Computed values

At the LDA level, ordered V$_2$Al$_{2.5}$Ga$_{0.5}$ (space group P-1) (remark: doubtful: it includes the strain energy of another functional's geometry) shows a formation energy referenced to the C2/m phases of V$_2$Al$_3$ and V$_2$Ga$_3$ of -3.813 meV atom⁻¹.